First-principles data

Formula & Space group & Functional & Remark & Net moment per formula unit [μB] \\
\hline
CrHfAs₂ & P-3m1 & DFT-LDA & - & 0.00 \\
Fe₂MnSi & Fm-3m & HSE06+D3 & in its own antiferromagnetic order & 0.00 \\
Ba₂FeNbO₆ & Fm-3m & SCAN & other calculations of this phase find no net moment & 5.0 \\
V₃IrGaTe₈ & R3m & vdW-DF-C09 & another spin order may be lower & 1.57 \\
In₄C₆Te₅ & P3 & r2SCAN+rVV10 & - & 0.00 \\
YAsSe & P4/nmm & r2SCAN meta-GGA & - & 0.00 \\
Ba2SeS & R-3m & HSE06 hybrid DFT & - & 0.00 \\
In₁₄AlSb₃As₁₂ & P1 & HSE06 hybrid DFT & - & 0.00 \\
CoAgCu & P3m1 & AM05 & - & 0.00 \\
RbLuSe₂ & R-3m & r2SCAN meta-GGA & - & 0.00 \\
ZnAl6As4Se2S2 & I-4m2 & r2SCAN+rVV10 & - & 0.00 \\
PbGe₂O₆ & P-31m & r2SCANh & - & 0.00 \\
Zn₃MnTe₄ & P-43m & r2SCAN+rVV10 & - & 0.00 \\
YIrN₂ & R-3m & r2SCAN meta-GGA & - & 0.00 \\
Pb₂FeNbO₆ & P4/mmm & DFT (PBE) & another spin order may be lower & 4.09 \\
Lu₄B₃C₄ & C2/m & r2SCAN meta-GGA & - & 0.00 \\